Simulation summary

formula  space group  method  result
BaSr2Pb3S6  C2/m  r2SCAN0  volume of the unit cell 671.0 Å³; number of formula units Z 2
HfGe3  I4/mmm  DFT-r2SCAN  unit cell volume 294.3 Å³; number of formula units Z 4
GaBi  P2/m  DFT-r2SCAN  cell volume V 52.12 Å³; number of formula units Z 1
Ba4HfP4  P-43n  r2SCAN+rVV10  volume of the conventional unit cell 2362 Å³; number of atoms in the cell 72